Calculated properties

Conduction-band electrons in LiNbO3-type ZnSnO3 was studied in r2SCAN + SOC, where its thermopower S with 1e+18 carriers/cm³ at 300 K equals -303 μV/K, its thermopower S with 1e+19 carriers/cm³ at 300 K equals -128 μV/K and its thermopower S with 1e+20 carriers/cm³ at 300 K equals -33 μV/K.

Ce2AmO6 (P-3m1) was studied in HSE06, where its calculated minimum vertical gap between the valence and conduction bands equals 1.66 eV.

HfTiMnIr (P4mm) was studied in PBEsol, where its D(E) averaged from about 0.2 eV below to about 0.2 eV above EF equals 0.231 states/eV per atom, its mean carrier speed at the Fermi energy equals 3.847 10⁵ m/s, its modulus of rigidity (Hill average) equals 90.33 GPa, its Young's modulus (Voigt–Reuss–Hill average) equals 237.7 GPa, its elastic tensor component C11 equals 359.7 GPa and its elastic tensor component C12 equals 128.4 GPa.

RaSrSe2 (R-3m) was studied in HSE06, where its lattice parameter a equals 4.624 angstrom, its lattice parameter c equals 22.77 angstrom, its mass density equals 5.571 g/cc and its average nearest-neighbor distance equals 3.234 angstrom.